monoclinic Pt3Si (10-1) covered by cubic HfN (100) was studied in r2SCAN+rVV10, where its work of separation (WoS) equals 3.19 J/m², its shortest interfacial contact distance equals 2.29 angstrom and its contact potential difference Φ(HfN) − Φ(Pt3Si) equals -3.03 eV.
orthorhombic SrCaSi (100) covered by cubic GaN (110) was studied in r2SCAN+rVV10, where its work of separation (WoS) equals 1.59 J/m², its shortest interfacial contact distance equals 2.22 angstrom and its interface dipole potential equals 2.47 eV.
rhombohedral Ba2NF (01-12) covered by monoclinic Hf2Te (001) was studied in r2SCAN+rVV10 (remark: this method failed a lab check: work of separation), where its work of separation (WoS) equals 0.50 J/m².
cubic Ge (110) covered by tetragonal Si3Ge (110) [diamond structure (100)], fit 3 was studied in r2SCAN+rVV10, where its work of separation (WoS) equals 1.92 J/m², its shortest interfacial contact distance equals 2.34 angstrom and its interface dipole potential equals -0.0734 eV.